Sr2Tl5In (Amm2) was studied in r2SCAN, where its volume of the conventional unit cell (Z = 2) equals 481.9 Å³.